DFT results

* KSr2PuO6 (P21/c): r2SCAN energy above hull 0.0 meV/atom, cohesive energy 5.24 eV/atom, density 5.64 g/cm³, formation energy with spin-orbit coupling -2.831 eV/atom
* tetragonal intermetallic Mn2Fe3Co5 (P4/mmm, tetragonal), under 6 GPa: PBEsol lattice constant a 2.409 Å, lattice constant c 17.15 Å, density 9.545 g/cm³, mean distance to the nearest neighbour 2.398 Å, shortest distance from Co to its first shell of neighbours 2.387 Å, longest distance from Co to its first shell of neighbours 2.447 Å
* trigonal Ta6C (tantalum carbide) (P-31m, trigonal): LDA formation energy -0.04 eV/atom
* monoclinic Ge3As2P (C2/m, monoclinic): r2SCAN+rVV10 shifted to the HSE06 gap refractive index at long wavelengths 3.52, electronic permittivity 12.4, refractive index at 589 nm 4.08, birefringence at long wavelengths 0.018, birefringence at 589 nm 0.484, onset of direct absorption at 1 per μm 1.39 eV
* orthorhombic Gd2ReC2 (gadolinium rhenium carbide) (Pnma, orthorhombic): r2SCAN resistivity times mean free path along worst axis 99.7 ×10⁻¹⁶ Ω m²
* cubic Ni4GaSb12 (nickel gallium antimonide) (Im-3, cubic): r2SCAN shear modulus 33.5 GPa, Young's modulus 88.2 GPa, Poisson ratio 0.32, density 7.47 g/cm³, hydrostatic bulk modulus 79.7 GPa, universal anisotropy index 0.48
* a-Ta0.9Nb0.1O2.14N0.24/ML WSe2 interface: r2SCAN with hybrid band edges (remark: a learned potential made the glass; this method failed its lab check) electron barrier 0.077 eV, hole barrier 2.743 eV
* gamma-SeO2 (Pmc21): r2SCAN+rVV10 vibrational free energy (50 K) 67 meV/atom, vibrational free energy (100 K) 64 meV/atom, vibrational free energy (200 K) 52 meV/atom, vibrational free energy (298 K) 32 meV/atom, vibrational free energy (600 K) -65 meV/atom, vibrational free energy (1000 K) -248 meV/atom
* triclinic SrCuScF6 (strontium copper scandium fluoride) (P-1, triclinic): r2SCAN (remark: the magnetic order is undecided) largest atomic moment 0.75 μB, magnetisation 0.03 T, size of the spin polarisation at Fermi level 2 %, lead of parallel spins over the best other order 0.0 meV per magnetic atom
* tetragonal Sr2ZnN2 (strontium zinc nitride) (I4/mmm, tetragonal): r2SCAN+SOC (remark: The undoped crystal's own electrons and holes change the coefficient by 10 μV/K or more up to 10¹⁸ per cm³ at 900 K, and the second set's often at heavier doping and lower temperature too. Those values hang on the gap, and on giving electrons and holes the same relaxation time. r2SCAN usually makes a gap too narrow. HSE06 gives these bands a gap of 1.64 eV) undoped carriers of each sign (600 K) 2.5e+15 per cm³, undoped carriers of each sign (900 K) 2.4e+17 per cm³
* orthorhombic Ba4AsPO (Cmcm, orthorhombic): r2SCAN+SOC (remark: The undoped crystal's own electrons and holes change the coefficient by 10 μV/K or more up to 10¹⁸ per cm³ at 900 K, and the second set's often at heavier doping and lower temperature too. Those values hang on the gap, and on giving electrons and holes the same relaxation time. r2SCAN usually makes a gap too narrow. HSE06 gives these bands a gap of 1.19 eV) undoped conductivity over relaxation time (600 K) 0.00055 ×10¹⁸ per Ω m s, undoped conductivity over relaxation time (900 K) 0.022 ×10¹⁸ per Ω m s
* amorphous 54.5PbO–16.4Nb2O5–24.2HfO2–4.8Bi2O3 (mol%): r2SCAN+rVV10 (remark: a learned potential made the glass; this method failed its lab check; its conductivities tend to be low) Allen-Feldman thermal conductivity at 300 K 0.514 W/(m K), thermal diffusivity at 300 K 0.247 mm²/s